DFT results

r2SCAN predicts that neutral antisite Se on the S sublattice in Sn<sub>2</sub>SSe<sub>3</sub> (Pmn2<sub>1</sub>) (24-atom cell, from the pure elements) (remark: doubtful: it includes the strain energy of another functional's geometry) has a formation enthalpy of 0.11 eV. HSE06 predicts that a neutral vacant N site in Sr<sub>4</sub>Au<sub>2</sub>N (I4/mmm) (35-atom cell, from the pure elements) (remark: doubtful: it includes the strain energy of another functional's geometry) has a formation enthalpy of 1.02 eV. r²SCAN+D3(BJ) predicts that neutral Li in an interstitial position in GaAl<sub>6</sub>As<sub>7</sub> (I-4m2) (28-atom cell, from the pure elements) (remark: doubtful: it includes the strain energy of another functional's geometry) has a formation enthalpy of 0.46 eV. r²SCAN+D3(BJ)-ATM gives a neutral vacant P site in Sr<sub>4</sub>SbP<sub>2</sub> (I-42d) (28-atom cell, from the pure elements) a formation enthalpy of 0.35 eV. r2SCAN predicts that a neutral vacant F site (site 1 of 2) in Sr<sub>6</sub>N<sub>2</sub>OF<sub>3</sub> (C2/m) (36-atom cell, from the pure elements) has a formation enthalpy of 5.71 eV. r2SCAN gives a neutral vacant O site in high-temperature trivanadium pentoxide (C2/c) (O-rich) a formation enthalpy of 5.31 eV. LAK gives a neutral Sn vacancy in SrSnS2 (Pmn21) (32-atom cell, from the pure elements) (remark: doubtful: it includes the strain energy of another functional's geometry) a formation enthalpy of 0.31 eV. TM gives neutral interstitial S in Hg<sub>2</sub>Zn<sub>4</sub>S<sub>3</sub>Se<sub>3</sub> (P1) (24-atom cell, from the pure elements) (remark: doubtful: it includes the strain energy of another functional's geometry) a formation enthalpy of 1.18 eV. r2SCAN predicts that a neutral vacant Y site in YAgHfS<sub>4</sub> (Imma) (28-atom cell, from the pure elements) has a formation enthalpy of 9.35 eV. LDA gives neutral antisite Zn on the Sn sublattice in BaSrZn<sub>2</sub>Sn<sub>2</sub> (P-3m1) (24-atom cell, from the pure elements) (remark: doubtful: it includes the strain energy of another functional's geometry) a formation enthalpy of 2.06 eV. LDA gives a neutral vacant N site (site 4 of 4) in In<sub>3</sub>Al<sub>3</sub>B<sub>2</sub>N<sub>8</sub> (Cmm2) (32-atom cell, from the pure elements) (remark: doubtful: it includes the strain energy of another functional's geometry) a formation enthalpy of 2.20 eV. r2SCAN gives neutral interstitial Ba in NaBa<sub>3</sub>NbO<sub>6</sub> (R-3c) (44-atom cell, from the pure elements) a formation enthalpy of 4.23 eV.